Computed values

| formula | symmetry | theory | result |
|---|---|---|---|
| Ge7Si3 | R3m | PBEsol | cell volume V (hexagonal axes, 30 atoms) 656.7 Å³ |
| Pt3CoSi4 | P21/m | r²SCAN | cell volume V (Z = 2) 226.3 Å³ |
| W9Ir9B2 | Imm2 | PBE | cell volume V (40 atoms) 572.4 Å³ |
| monoclinic samarium niobate | - | HSE06 | cell volume V 309.4 Å³; number of formula units Z 4 |
| Cu5Pd4Si | P-1 | r²SCAN | cell volume V (10 atoms) 129.1 Å³ |
| C5Nb2Si2Ti | P3m1 | PBEsol | cell volume V (Z = 1) 122.3 Å³ |
| AlIn4NSb4 | R3m | HSE06 | cell volume V (hexagonal axes, 30 atoms) 900.4 Å³ |
| Au8Zn2Sb | C2/m | r²SCAN | cell volume V 394.0 Å³; number of formula units Z 2; volume per atom 17.91 Å³ |
| C15 Zn2Zr | Fd-3m | BEEF-vdW | cell volume V (24 atoms) 410.4 Å³; volume per atom 17.10 Å³ |
| Mn2Ti3Zr | P4/mmm | r²SCAN | cell volume V 92.69 Å³; number of atoms in the cell 6 |
| C3Co3Fe14Nd2 | R-3m | r²SCAN | cell volume V (hexagonal axes) 843.5 Å³; number of formula units Z 3; volume per atom 12.78 Å³ |
| AuMgSi2Sr | I-4m2 | SG4 | cell volume V 198.8 Å³; number of formula units Z 2 |
| cesium triiodide | Pnma | PET-OMAD-S (machine-learned potential) | cell volume V (16 atoms) 739.4 Å³; volume per atom 46.21 Å³ |
| fcc ruthenium | - | r²SCAN | cell volume V (4 atoms) 54.25 Å³ |
| Co3Fe3Ni2 | Pmmm | PBEsol | cell volume V (Z = 1) 85.75 Å³ |
| CdIn2PbCl6 | R3 | PET-MAD-S 1.6 (machine-learned potential) | cell volume V (hexagonal axes) 921.8 Å³; number of formula units Z 3 |